First-principles data

Formula, Symmetry, Method, Result
Li2CuI4, P-42m, r2SCAN+rVV10, volume of the conventional unit cell (Z = 1) 232.8 Å³; volume per atom 33.25 Å³
Ga2PSb, Pmm2, GGA-PBEsol, unit cell volume 384.7 Å³; number of formula units Z 4
AuIn2SbTe2, I-4m2, r²SCAN, cell volume V 408.7 Å³; number of atoms in the cell 12; volume per atom 34.06 Å³
CoNiP4W2, P-3m1, r²SCAN, cell volume V (Z = 1) 105.8 Å³
AsNa3Sb2Sr3, P-62m, r2SCAN+D4+SOC, volume of the unit cell (Z = 1) 271.5 Å³
C2MnSc2, C2/m, r²SCAN, unit-cell volume (Z = 4) 263.3 Å³
CCr6Ga3N2, P6_322, r²SCAN, conventional cell volume (Z = 2) 279.8 Å³
rubidium auride, Fm-3m, GGA-PBEsol, unit cell volume 323.7 Å³; number of formula units Z 4; volume per atom 40.46 Å³